{"formula": "tetragonal Sc3Ir5B2", "sg": "No. 127", "xc": "r2SCAN", "ρλ product along the least favorable axis [×10⁻¹⁶ Ω m²]": 86.9}
{"formula": "BaPd4SnP2", "sg": "P4/mmm", "xc": "r2SCAN", "ρλ product along the least favorable axis [×10⁻¹⁶ Ω m²]": 35.1}
{"formula": "monoclinic Sc4AuAsTe2", "sg": "No. 10", "xc": "r2SCAN", "ρλ product along the least favorable axis [×10⁻¹⁶ Ω m²]": 29.0}
{"formula": "monoclinic CuCrHfS4", "sg": "No. 11", "xc": "r2SCAN", "ρλ product along the least favorable axis [×10⁻¹⁶ Ω m²]": 609, "spin polarization of the current [%]": 13}
{"formula": "Y3Rh2Cu", "sg": "P4/mmm", "xc": "r2SCAN", "ρλ product along the least favorable axis [×10⁻¹⁶ Ω m²]": 15.3}
{"formula": "tetragonal TaNbIr2", "sg": "No. 123", "xc": "r2SCAN", "ρλ product along the least favorable axis [×10⁻¹⁶ Ω m²]": 6.47}
{"formula": "monoclinic HfTa6Mo2", "sg": "No. 12", "xc": "r2SCAN", "ρλ product along the least favorable axis [×10⁻¹⁶ Ω m²]": 16.1}
{"formula": "trigonal Ti3Ni4Zn2", "sg": "No. 164", "xc": "r2SCAN", "ρλ product along the least favorable axis [×10⁻¹⁶ Ω m²]": 20.1}
{"formula": "hexagonal Hf3IrCu2Al3", "sg": "No. 189", "xc": "r2SCAN", "ρλ product along the least favorable axis [×10⁻¹⁶ Ω m²]": 22.3}
{"formula": "orthorhombic TiNb3Mo4", "sg": "No. 47", "xc": "r2SCAN", "ρλ product along the least favorable axis [×10⁻¹⁶ Ω m²]": 8.38}
{"formula": "orthorhombic Y6Pt2Al", "sg": "No. 71", "xc": "r2SCAN", "ρλ product along the least favorable axis [×10⁻¹⁶ Ω m²]": 41.9}
{"formula": "rhombohedral La2MgPt6B", "sg": "No. 166", "xc": "r2SCAN", "ρλ product along the least favorable axis [×10⁻¹⁶ Ω m²]": 69.2}
{"formula": "tetragonal Fe4Co2GeSi", "sg": "No. 115", "xc": "r2SCAN", "ρλ product along the least favorable axis [×10⁻¹⁶ Ω m²]": 9.45, "spin polarization of the current [%]": 81}
{"formula": "orthorhombic Y6Zn2In", "sg": "No. 71", "xc": "r2SCAN", "ρλ product along the least favorable axis [×10⁻¹⁶ Ω m²]": 58.5}
{"formula": "4H-niobium diselenide", "xc": "r2SCAN+rVV10", "ρλ product along the least favorable axis [×10⁻¹⁶ Ω m²]": 202, "spin polarization of the current [%]": 2}
{"formula": "hexagonal Sr2NiAgAs2", "sg": "No. 187", "xc": "r2SCAN", "ρλ product along the least favorable axis [×10⁻¹⁶ Ω m²]": 220, "spin polarization of the current [%]": -5}
{"formula": "VFe2Pt8", "sg": "C2/m", "xc": "r2SCAN", "ρλ product along the least favorable axis [×10⁻¹⁶ Ω m²]": 19.7, "spin polarization of the current [%]": 14}
{"formula": "Mg6Au5As", "sg": "Immm", "xc": "r2SCAN", "ρλ product along the least favorable axis [×10⁻¹⁶ Ω m²]": 16.5}
{"formula": "LaPd2In3", "sg": "P6/mmm", "xc": "r2SCAN", "ρλ product along the least favorable axis [×10⁻¹⁶ Ω m²]": 15.5}
{"formula": "tetragonal Sc4In3Al", "sg": "No. 123", "xc": "r2SCAN", "ρλ product along the least favorable axis [×10⁻¹⁶ Ω m²]": 23.1}
{"formula": "HfTiMoAl", "sg": "P4mm", "xc": "r2SCAN", "ρλ product along the least favorable axis [×10⁻¹⁶ Ω m²]": 20.2}
{"formula": "Sr2Ag2Ga", "sg": "C2/m", "xc": "r2SCAN", "ρλ product along the least favorable axis [×10⁻¹⁶ Ω m²]": 41.5}
{"formula": "tetragonal MnGa2", "sg": "No. 123", "xc": "r2SCAN", "ρλ product along the least favorable axis [×10⁻¹⁶ Ω m²]": 15.0}
{"formula": "tetragonal ScAu2Al2", "sg": "No. 139", "xc": "r2SCAN", "ρλ product along the least favorable axis [×10⁻¹⁶ Ω m²]": 14.5}